First-principles data

Task: estimate the PBEsol result for AuAsTe in No. 12.
Answer: unit cell volume (12 atoms) 284.4 Å³

Q: What does PET-OMAD-S (machine-learned potential) give for MgZn2Si3N6 in No. 157?
A: The unit cell volume (Z = 1) is 126.9 Å³ and the volume per atom is 10.57 Å³.